DFT results

According to r²SCAN, Ba2MgReN4 [P21/m] has an electric field gradient (EFG) V_zz at magnesium nuclei of 0.26 ×10²¹ V/m², an EFG asymmetry parameter η at the Mg site of 0.10, a Mg NQCC (absolute value) of 1.23 MHz, a highest ν_NQR(Mg) of 0.368 MHz, an electric field gradient (EFG) V_zz at rhenium nuclei of -3.94 ×10²¹ V/m² and an EFG asymmetry parameter η at the Re site of 0.68. According to r2SCAN+U, trigonal Cs3LiPu2Br9 [P-3m1, no. 164] has an electric field gradient (EFG) V_zz at lithium nuclei of 0.01 ×10²¹ V/m². According to r²SCAN, rhombohedral YCoRh2Ga4 [R-3m, no. 166] has an electric field gradient (EFG) V_zz at rhodium nuclei of -1.56 ×10²¹ V/m² and an EFG asymmetry parameter η at the Rh site of 0.11. According to r²SCAN, monoclinic Ba3Mg2Ga4 [C2/m, no. 12] has an electric field gradient (EFG) V_zz at magnesium nuclei of -1.35 ×10²¹ V/m², an EFG asymmetry parameter η at the Mg site of 0.59, a Mg NQCC (absolute value) of 6.51 MHz and a highest ν_NQR(Mg) of 1.84 MHz. At the r²SCAN level, monoclinic Sr2InHfO6 [P2_1/c, no. 14] shows an electric field gradient (EFG) V_zz at strontium nuclei of -4.16 ×10²¹ V/m², an EFG asymmetry parameter η at the Sr site of 0.48, a Sr NQCC (absolute value) of 30.7 MHz, a highest ν_NQR(Sr) of 5.02 MHz, an electric field gradient (EFG) V_zz at indium nuclei of 1.22 ×10²¹ V/m² and an EFG asymmetry parameter η at the In site of 0.60. According to r²SCAN, La2Ni2Zn [P4/mbm] has an electric field gradient (EFG) V_zz at lanthanum nuclei of -4.51 ×10²¹ V/m², an EFG asymmetry parameter η at the La site of 0.70, a La NQCC (absolute value) of 22.5 MHz, a highest ν_NQR(La) of 4.56 MHz, an electric field gradient (EFG) V_zz at nickel nuclei of 5.10 ×10²¹ V/m² and an EFG asymmetry parameter η at the Ni site of 0.09. At the r2SCAN+rVV10 level, SrGaSb [Pnma] shows an electric field gradient (EFG) V_zz at strontium nuclei of 3.83 ×10²¹ V/m², an EFG asymmetry parameter η at the Sr site of 0.24, a Sr NQCC (absolute value) of 28.3 MHz, a highest ν_NQR(Sr) of 4.69 MHz, an electric field gradient (EFG) V_zz at gallium nuclei of 5.58 ×10²¹ V/m² and an EFG asymmetry parameter η at the Ga site of 0.58. At the r²SCAN level, monoclinic AgZrSi2O7 [C2, no. 5] shows an electric field gradient (EFG) V_zz at silicon nuclei of 1.21 ×10²¹ V/m² and an EFG asymmetry parameter η at the Si site of 0.73.